Calculated properties

According to r²SCAN, TlAg2VS4 [I-42m] has an energy above hull of 27 meV/atom, a cohesive energy of 3.60 eV/atom, a density of 5.30 g/cm³ and a formation energy with spin-orbit coupling of -0.539 eV/atom.

At the r²SCAN+rVV10 level, Ti(IO3)2F2 [P21] shows an energy above hull of 0.0 meV/atom, a cohesive energy of 3.93 eV/atom, a density of 4.75 g/cm³ and a formation energy with spin-orbit coupling of -1.497 eV/atom.

At the r²SCAN+rVV10 level, Cs3GeCl7 [P4/mbm] shows an energy above hull of 33 meV/atom, a cohesive energy of 3.24 eV/atom and a density of 3.47 g/cm³.

According to r²SCAN+U+rVV10, Mn3F8 [Cc] has an energy above hull of 99 meV/atom and a density of 3.66 g/cm³.

According to r²SCAN, Na2VPN4 [I-4] has an energy above hull of 10 meV/atom, a cohesive energy of 4.52 eV/atom and a density of 3.09 g/cm³.

At the r²SCAN level, CaCuMg14O16 [Pmmm] shows an energy above hull of 48 meV/atom, a cohesive energy of 5.16 eV/atom and a density of 3.77 g/cm³.

According to r²SCAN, SrPd(SO4)2 [R-3] has an energy above hull of 39 meV/atom, a cohesive energy of 4.59 eV/atom and a density of 4.37 g/cm³.

At the r²SCAN+U+rVV10 level, TiGe2F8 [C2/m] shows an energy above hull of 31 meV/atom and a density of 3.67 g/cm³.

At the r²SCAN+rVV10 level, GaPH4Cl4 [I41/a] shows an energy above hull of 9 meV/atom, a cohesive energy of 2.90 eV/atom and a density of 2.07 g/cm³.

At the r²SCAN+rVV10 level, Cd2SnBr6 [C2/m] shows an energy above hull of 26 meV/atom, a cohesive energy of 2.62 eV/atom, a density of 4.97 g/cm³ and a formation energy with spin-orbit coupling of -0.943 eV/atom.

At the r²SCAN level, Ca2(PO4)Br [Pbcm] shows an energy above hull of 0.0 meV/atom, a cohesive energy of 5.54 eV/atom and a density of 3.57 g/cm³.

At the r²SCAN level, Tl4HgU3O12 [Im-3m] shows an energy above hull of 14 meV/atom, a cohesive energy of 5.25 eV/atom, a density of 9.78 g/cm³ and a formation energy with spin-orbit coupling of -2.282 eV/atom.

At the r²SCAN+U level, FeOF [P42/m] shows an energy above hull of 2 meV/atom and a density of 4.61 g/cm³. When FeOF (rutile, P42/mnm) is measured, the density is 4.56 g/cm³ (X-ray density, X-ray cell).

At the r²SCAN+rVV10 level, Ca3BiTe [Cmce] shows an energy above hull of 83 meV/atom, a cohesive energy of 3.59 eV/atom, a density of 4.66 g/cm³ and a formation energy with spin-orbit coupling of -1.232 eV/atom.

According to r²SCAN+rVV10, Cs6RaCl8 [Fm-3m] has an energy above hull of 71 meV/atom, a cohesive energy of 3.52 eV/atom, a density of 3.25 g/cm³ and a formation energy with spin-orbit coupling of -2.396 eV/atom.

At the r²SCAN+U+rVV10 level, WBr2Cl2 [C2/m] shows an energy above hull of 22 meV/atom and a density of 5.12 g/cm³.

According to r²SCAN, Cs2RbTlF4 [P2/m] has an energy above hull of 26 meV/atom, a cohesive energy of 3.56 eV/atom, a density of 5.37 g/cm³ and a formation energy with spin-orbit coupling of -2.571 eV/atom.

At the r²SCAN+rVV10 level, RbNaPuCl6 [P-31c] shows an energy above hull of 24 meV/atom, a cohesive energy of 3.70 eV/atom, a density of 3.22 g/cm³ and a formation energy with spin-orbit coupling of -2.210 eV/atom.

According to r²SCAN+rVV10, Ac5Pu2S12 [C2/m] has an energy above hull of 140 meV/atom, a cohesive energy of 5.53 eV/atom, a density of 5.96 g/cm³ and a formation energy with spin-orbit coupling of -2.192 eV/atom.

At the r²SCAN+U+rVV10 level, Cs4Bi2CuCl12 [C2/m] shows an energy above hull of 2 meV/atom, a density of 4.13 g/cm³ and a formation energy with spin-orbit coupling of -1.602 eV/atom.

According to r²SCAN+U, Mn2Ti2O7 [C2/m] has an energy above hull of 123 meV/atom and a density of 3.87 g/cm³.

At the r²SCAN+rVV10 level, CsKIn2I8 [R-3] shows an energy above hull of 13 meV/atom, a cohesive energy of 2.57 eV/atom, a density of 4.24 g/cm³ and a formation energy with spin-orbit coupling of -1.004 eV/atom.

According to r²SCAN+rVV10, CsBaPSe4 [P21/m] has an energy above hull of 0.0 meV/atom, a cohesive energy of 3.74 eV/atom and a density of 4.49 g/cm³.

According to r²SCAN+rVV10, RbAu2PS4 [I222] has an energy above hull of 44 meV/atom, a cohesive energy of 3.55 eV/atom, a density of 5.27 g/cm³ and a formation energy with spin-orbit coupling of -0.497 eV/atom.